Calculated properties

Compound, Symmetry, System, Functional, Remark, Result
melt-quenched amorphous Al–O (40 at.% Al and 60 at.% O), -, "point defect Caᵢ, mean of the individual site values", DFT-HSE06, this method failed its lab check; a learned potential made the glass; the carrier often lies away from the defect, (+/2+) CTL above the VBM 4.78 eV; (+/2+) CTL below the CBM 0.68 eV; (0/2+) CTL above the VBM 4.62 eV; (0/2+) CTL below the CBM 0.84 eV
ThNI, P4/nmm, point defect Thᵢ, r²SCAN+rVV10 with HSE06 band edges, -, (3+/4+) CTL above the VBM 1.00 eV; (3+/4+) CTL below the CBM 2.71 eV; (2+/3+) CTL above the VBM 1.84 eV; (2+/3+) CTL below the CBM 1.87 eV; (+/2+) CTL above the VBM 2.18 eV; (+/2+) CTL below the CBM 1.54 eV
RuSi₄P₄, P1, "point defect V_P, Wyckoff position 1a (0.16, 0.02, 0.32)", DFT-HSE06, further charges may be stable, (0/+) CTL above the VBM 1.03 eV; (0/+) CTL below the CBM 1.21 eV; (−/0) CTL above the VBM 1.18 eV; (−/0) CTL below the CBM 1.06 eV; (3−/−) CTL above the VBM 1.78 eV; (3−/−) CTL below the CBM 0.46 eV
ZrSiO4, I41/amd, Al on Si's site next to N on O's site, DFT-HSE06, -, (2−/−) CTL above the VBM 3.11 eV; (2−/−) CTL below the CBM 3.34 eV
Ca4Al2Si2O11, C2, Ti on Al's site, DFT-HSE06, further charges may be stable, (0/+) CTL above the VBM 3.86 eV; (0/+) CTL below the CBM 2.71 eV; (−/0) CTL above the VBM 5.53 eV; (−/0) CTL below the CBM 1.04 eV; (3−/−) CTL above the VBM 6.20 eV; (3−/−) CTL below the CBM 0.37 eV
BaZn₂(AsO₄)₂, P2₁/c, point defect K_Ba, r²SCAN with HSE06 band edges, -, (−/0) CTL above the VBM 1.49 eV; (−/0) CTL below the CBM 3.71 eV
B-Ta₂O₅, -, point defect Auᵢ, r²SCAN with HSE06 band edges, further charges may be stable, (3+/4+) CTL above the VBM 1.25 eV; (3+/4+) CTL below the CBM 3.44 eV; (+/3+) CTL above the VBM 1.75 eV; (+/3+) CTL below the CBM 2.94 eV
hexagonal GeSb₄Te₇, P3̄m1, "point defect V_Sb, 2d site at (1/3, 2/3, 0.15)", DFT-HSE06, -, (−/0) CTL above the VBM 0.00 eV; (−/0) CTL below the CBM 0.51 eV; (2−/−) CTL above the VBM 0.00 eV; (2−/−) CTL below the CBM 0.51 eV; (3−/2−) CTL above the VBM 0.00 eV; (3−/2−) CTL below the CBM 0.51 eV
Sr₂BiV₃O₁₁, P1̄, point defect Pb_Bi, r²SCAN with HSE06 band edges, -, (−/+) CTL above the VBM 1.47 eV; (−/+) CTL below the CBM 2.57 eV
tetragonal rutile SnO₂, -, point defect N_O, r²SCAN with HSE06 band edges, further charges may be stable, (−/0) CTL above the VBM 2.54 eV; (−/0) CTL below the CBM 0.30 eV
CaBi2HfO6, R3, Tb on Ca's site, DFT-HSE06, 4f levels left out, (−/+) CTL above the VBM 3.27 eV; (−/+) CTL below the CBM 1.02 eV
Ag2SnSeS2, Cmc21, Al on Sn's site, DFT-HSE06, -, (−/0) CTL above the VBM 0.07 eV; (−/0) CTL below the CBM 0.97 eV